Simulation summary

Calculations on AlIn3AsSb3 (Cm) with rSCAN (remark: doubtful: it includes the strain energy of another functional's geometry) yield an In₄AsSb₃–Al₄AsSb₃ mixing energy (I-42m endmembers as reference) of 2.612 meV per atom.